First-principles data

Au3Bi (No. 166) by DFT-r2SCAN => spectral extent of optical hyperbolicity 0.00 eV, average interband ε₂ between 800 and 2500 nm 41
Be2GeN4Si (No. 26), (010) facet by DFT-r2SCAN => VBM depth below vacuum 6.5 eV
Sc2GaP (Cmcm), -1% biaxial strain in the (001) plane by optPBE-vdW => electronic density of states near the Fermi level (within about 0.2 eV) 0.546 states/eV per atom, strain energy per atom 1.725 meV per atom, average in-plane stress (σxx + σyy)/2 (tensile > 0) -1.487 GPa
InRu3Si2 (No. 123) by optB88-vdW (remark: doubtful: it includes the strain energy of another functional's geometry) => ΔEf -0.3 eV/atom